Simulation summary

1. Ba2HFCl2 [P-4m2]: TPSS volume of the conventional unit cell 139.7 Å³, number of atoms in the cell 6
2. Pt5Zn [P4/mmm]: PBEsol cell volume V (6 atoms) 88.12 Å³, volume per atom 14.69 Å³
3. body-centered cubic Ag: SG4 unit cell volume (2 atoms) 33.56 Å³
4. spinel Ag2WO4: B3LYP volume of the conventional unit cell (56 atoms) 871.4 Å³, volume per atom 15.56 Å³
5. NbZrTa2Si2 [Fmm2]: r2SCAN cell volume V (24 atoms) 402.9 Å³, volume per atom 16.79 Å³
6. Pb2GeSSe2 [Imm2]: PBEsol volume of the unit cell 302.6 Å³, number of formula units Z 2
7. Ir4In5Ga3 [P-43m]: r2SCAN unit-cell volume (12 atoms) 237.5 Å³
8. Ba2In5Al3 [P-4m2]: PET-MAD-S 1.6 (machine-learned potential) unit cell volume (10 atoms) 274.9 Å³
9. VGe2 [I4/mmm]: PBEsol unit cell volume (6 atoms) 85.62 Å³
10. ilmenite NaSbO3: r2SCAN cell volume V (hexagonal axes) 388.8 Å³, number of formula units Z 6
11. ZrTaB4 [P6/mmm]: r2SCAN cell volume 57.90 Å³, number of formula units Z 1
12. Hf2O3 [P-4m2]: r2SCAN cell volume V (Z = 1) 54.85 Å³
13. Ni2In [P-3m1]: r2SCAN volume of the unit cell (Z = 2) 81.02 Å³, volume per atom 13.50 Å³
14. KGaO2 [P-3m1]: PBEsol unit cell volume 48.77 Å³, number of atoms in the cell 4
15. Y3Au2Ga [P4/mmm]: PET-MAD-S 1.6 (machine-learned potential) cell volume 138.4 Å³, number of formula units Z 1
16. elpasolite Cs2NaUCl6: r2SCAN unit cell volume 1305 Å³, number of formula units Z 4
17. CuPt-ordered GaAlAs2 [R3m]: PBEsol cell volume V (hexagonal axes) 273.2 Å³, number of formula units Z 3
18. 1T-TiSe2: vdW-DF3-opt1 volume of the unit cell 63.05 Å³, number of atoms in the cell 3
19. Gd2WO6 [P2_12_12_1]: r²SCAN+U cell volume 484.9 Å³, number of atoms in the cell 36, volume per atom 13.47 Å³
20. Sc3AlN [Pm-3m]: MACE-MPA-0 (machine-learned potential) volume of the unit cell 85.66 Å³, number of formula units Z 1, volume per atom 17.13 Å³
21. CeScPaO6 [Cmcm]: r²SCAN+U unit cell volume (Z = 4) 446.0 Å³
22. CdHg3Te4 [I-42m]: PBEsol cell volume 550.5 Å³, number of atoms in the cell 16
23. Mo: MACE-MPA-0 (machine-learned potential) volume of the unit cell 31.29 Å³, number of atoms in the cell 2
24. CuSc2O3(TeO3) [P-1]: r²SCAN+rVV10 cell volume 261.4 Å³, number of atoms in the cell 20